Calculated properties

Calculations on triclinic C10H18CuN4O14P4 (P-1, No. 2) with r²SCAN+rVV10 yield a mean Bader charge (N) of -1.35 e, a mean Bader charge (H) of 0.37 e, a mean Bader charge (Cu) of 1.28 e, a mean Bader charge (C) of 0.33 e, a mean Bader charge (P) of 3.63 e and a mean Bader charge (O) of -1.45 e.
Calculations on YNi4Sn6 (I-42m) with DFT-r2SCAN yield a mean Bader charge (Y) of 1.62 e, a mean Bader charge (Ni) of -0.45 e and a mean Bader charge (Sn) of 0.03 e.
With DFT-r2SCAN, we obtain for monoclinic Fe3NiAs8 (P2/m, No. 10) a mean Bader charge (Fe) of 0.35 e, a mean Bader charge (Ni) of 0.13 e and a mean Bader charge (As) of -0.15 e.
With DFT-r2SCAN, we obtain for tetragonal FeCu4Al5 (P4/mmm, No. 123) a mean Bader charge (Fe) of -2.23 e, a mean Bader charge (Cu) of -1.44 e and a mean Bader charge (Al) of 1.60 e.
Calculations on orthorhombic La2FeSi3 (Fmmm, No. 69) with DFT-r2SCAN yield a mean Bader charge (La) of 1.48 e, a mean Bader charge (Fe) of -0.35 e and a mean Bader charge (Si) of -0.87 e.
Calculations on ZrNb3C4 (R-3m) with DFT-r2SCAN yield a mean Bader charge (Zr) of 1.96 e, a mean Bader charge (Nb) of 1.86 e and a mean Bader charge (C) of -1.88 e.
Calculations on monoclinic Ti4V2C3S3 (C2/c, No. 15) with DFT-r2SCAN yield a mean Bader charge (Ti) of 1.66 e, a mean Bader charge (V) of 1.43 e, a mean Bader charge (C) of -1.93 e and a mean Bader charge (S) of -1.23 e.
Calculations on tetragonal V4CrRu5 (P4/mmm, No. 123) with DFT-r2SCAN yield a mean Bader charge (V) of 1.14 e, a mean Bader charge (Cr) of 0.70 e and a mean Bader charge (Ru) of -1.05 e.
Calculations on triclinic Ag5CdCl12 (P-1, No. 2) with r²SCAN+rVV10 yield a mean Bader charge (Ag) of 0.84 e, a mean Bader charge (Cd) of 1.21 e and a mean Bader charge (Cl) of -0.45 e.
With DFT-r2SCAN, we obtain for monoclinic CaNi3P2 (C2/m, No. 12) a mean Bader charge (Ca) of 1.37 e, a mean Bader charge (Ni) of 0.04 e and a mean Bader charge (P) of -0.74 e.
With r²SCAN+U, we obtain for monoclinic Fe3O4F2 (C2/m, No. 12) a mean Bader charge (Fe) of 2.00 e, a mean Bader charge (O) of -1.11 e and a mean Bader charge (F) of -0.78 e.
Calculations on Li2SrNb2O7 (Cmcm) with DFT-r2SCAN yield a mean Bader charge (Li) of 0.91 e, a mean Bader charge (Sr) of 1.64 e, a mean Bader charge (Nb) of 2.88 e and a mean Bader charge (O) of -1.31 e.
Calculations on orthorhombic YCo2GeC (Cmcm, No. 63) with DFT-r2SCAN yield a mean Bader charge (Y) of 1.82 e, a mean Bader charge (Co) of -0.05 e, a mean Bader charge (Ge) of -0.43 e and a mean Bader charge (C) of -1.29 e.
Calculations on cubic La6Mg23Ge (Fm-3m, No. 225) with DFT-r2SCAN yield a mean Bader charge (La) of 1.12 e, a mean Bader charge (Mg) of -0.21 e and a mean Bader charge (Ge) of -1.92 e.
Calculations on Sc7V9O24 (P1) with r²SCAN+U yield a mean Bader charge (Sc) of 2.09 e, a mean Bader charge (V) of 1.95 e and a mean Bader charge (O) of -1.34 e.
Calculations on Tm5Co4Si14 (P21/c) with DFT-r2SCAN yield a mean Bader charge (Tm) of 1.57 e, a mean Bader charge (Co) of -0.69 e and a mean Bader charge (Si) of -0.36 e.
Calculations on cubic MoFe4Ni (F-43m, No. 216) with DFT-r2SCAN yield a mean Bader charge (Mo) of 0.55 e, a mean Bader charge (Fe) of -0.09 e and a mean Bader charge (Ni) of -0.20 e.